DFT results

## Ag2 Br3 in P-1, no. 2
HSEsol results
calculated band gap: 0.0 eV